{"formula": "KCdTiCl6", "sg": "C2/c", "xc": "r2SCAN+U+rVV10", "largest spin magnetic moment in an atom-centered sphere [μ_B]": 0.84}
{"formula": "monoclinic PtRuO4", "sg": "P2_1/c", "xc": "r2SCAN", "formation energy per atom [eV atom⁻¹]": -0.93}